DFT results

DFT (r2SCAN) run on KTeF5 (Pbcm) finished: cell volume = 485.0 Å³, number of formula units Z = 4